crystal	space group	method	result
PbHg3S2Te2	R3m	HISS	cell volume (hexagonal axes, Z = 3) 768.9 Å³
Nb2WMoS8	P3m1	PBE+D3(BJ)	cell volume 215.4 Å³; number of atoms in the cell 12; volume per atom 17.95 Å³
BaAgIn4	Cmcm	r2SCAN+rVV10	cell volume (Z = 4) 641.3 Å³
KMg2Cd2Sb3	R-3m	PET-OMat-S (machine-learned potential)	cell volume (hexagonal axes) 758.7 Å³; number of formula units Z 3